Within r2SCAN, for the best-conducting or the mean polarisation, monoclinic Pt2Bi3Sb (P21) (remark: above a zero of ε1 at 0.32 eV that is too damped to count) is found to have an energy of the lowest plasmon for the best-conducting or the mean polarisation of 14.83 eV.